KAgF3 in Pnma, (100) surface, 6.2 Å film / AM05 / density of states N(E) averaged over approximately E_F ± 0.2 eV: 0.205 states/eV per atom